Computed values

* AlCdSSb (No. 160): PET-OMat-S (machine-learned potential) lowest optical-branch frequency at the BZ center (negative for an imaginary mode) 44.26 cm⁻¹
* BiAsO4 (Pbcn): HSE ΔH_f -1.29 eV atom⁻¹ [observed: BiAsO4 (phase not stated): formation enthalpy = -795.21 kJ/mol (298.15 K)]
* CrB-type strontium monosilicide: r²SCAN ratio of the two largest principal plasma energies (smaller/larger) 0.70, α_sol (flat surface) 63 %, visible light transmission (VLT) at 10 nm film thickness 33 %, plasmonic FOM (−Re ε/Im ε) at 250 nm 0.37, reflectance R at λ = 250 nm 45 %, difference in reflectivity between polarization directions at a wavelength of 250 nm 8 points
* CHfInNb (No. 164): r²SCAN elastic stiffness C11 305 GPa, elastic stiffness C12 77.2 GPa, elastic stiffness C13 86.0 GPa, elastic stiffness C33 276 GPa, elastic stiffness C44 102 GPa, elastic stiffness C14 2.1 GPa
* BaMg3Sn3 (P21/m): r²SCAN average Bader volume of Ba 30.8 Å³, average Bader volume of Mg 9.1 Å³, average Bader volume of Sn 50.3 Å³
* MnSeO4·H2O (No. 15): r2SCAN+U shortest H–O distance 0.99 Å, shortest Se–O distance 1.64 Å, shortest Mn–O distance 2.11 Å
* F11LaMo2 (No. 72): r2SCAN+U Néel transition temperature 14 K, T_MFA 42 K, Curie–Weiss temperature -47 K, bandwidth of spin-wave excitations 9.8 meV, maximum spin wave speed c_max 3.7 km/s, slowest magnon speed 1.2 km/s
* K2UTiO6 (Fm-3m): r²SCAN potassium 3p occupation number per atom 5.9, occupied K 3p band centre relative to the VBM -11.26 eV, uranium 6d occupation number per atom 1.8, occupied U 6d band centre relative to the VBM -3.01 eV, uranium 5f occupation number per atom 2.5, occupied U 5f band centre relative to the VBM -1.96 eV
* tin ditelluride (No. 72): r2SCAN+rVV10 occupied Te 5p band centre relative to the VBM -1.91 eV
* Y2Nb2C3 (C2/m): r²SCAN B_0 152 GPa
* heazlewoodite (trinickel disulfide): r2SCAN+rVV10 ΔH_f -0.45 eV atom⁻¹ [observed: formation enthalpy = -216.3 kJ/mol (hexagonal, 298 K)]
* AlAu3Pd (No. 12): r²SCAN interband part of Im ε(ω) at a photon energy of 3 eV 8.6, interband part of Im ε(ω) at a photon energy of 5 eV 5.2
* Al2HfP2Se2 (No. 164): r²SCAN shear modulus 19 GPa, elastic modulus (E) 46 GPa
* La4CuAl3O12 (Im-3m): r²SCAN lanthanum 5d occupation number per atom 1.1, occupied La 5d band centre relative to the VBM -2.70 eV, lanthanum 4f occupation number per atom 0.2, occupied La 4f band centre relative to the VBM -1.69 eV, copper 3d occupation number per atom 8.8, occupied Cu 3d band centre relative to the VBM -3.71 eV
* CaCoO8P2Sr (No. 2), (001) slab, Co termination above O, from the bulk band edges: r2SCAN+U surface electron affinity χ 1.96 eV
* NiRhS4 (P21/c): r²SCAN average volume per atom 15.4 Å3/atom